DFT results

tetragonal Ca3W2N6 [I4/mmm, #139]; rev-vdW-DF2; conventional cell volume (22 atoms) 298.0 Å³; volume per atom 13.54 Å³
hexagonal CrRu3 [P-6m2, #187]; DFT-r2SCAN; unit cell volume (4 atoms) 52.22 Å³; volume per atom 13.05 Å³
rhombohedral Ba3GeO5 [R3m, #160]; DFT-r2SCAN; cell volume (hexagonal axes) 1564 Å³; number of formula units Z 9
cubic MgAuIn [F-43m, #216]; SevenNet-l3i5 (machine-learned potential); unit cell volume 279.1 Å³; number of atoms in the cell 12
Li2ThIn [Fm-3m]; DFT-r2SCAN; conventional cell volume 339.5 Å³; number of atoms in the cell 16; volume per atom 21.22 Å³
orthorhombic BaSrMg5Cu5 [Pmmm, #47]; DFT-PBEsol; unit cell volume 250.7 Å³; number of atoms in the cell 12; volume per atom 20.89 Å³
trigonal Si2GeC [P3m1, #156]; DFT (LDA); unit cell volume (4 atoms) 58.71 Å³
Hf8Ni6CuAu [Cm]; DFT-PBEsol; cell volume 522.2 Å³; number of atoms in the cell 32
Sr3O2Se [P-3m1]; MACE-MPA-0+D3(BJ) (machine-learned potential); unit cell volume (6 atoms) 126.7 Å³
alpha′-gallium sesquisulfide [Cc, #9]; PBE+D3; volume of the unit cell 427.4 Å³; number of atoms in the cell 20; volume per atom 21.37 Å³
rhombohedral In5Al2P4As3 [R3m, #160]; r2SCAN+D4; conventional cell volume (hexagonal axes) 1051 Å³; number of atoms in the cell 42; volume per atom 25.03 Å³
tetragonal Cu2BeGeS4 [I-4, #82]; r2SCAN+rVV10; volume of the conventional unit cell 271.2 Å³; number of formula units Z 2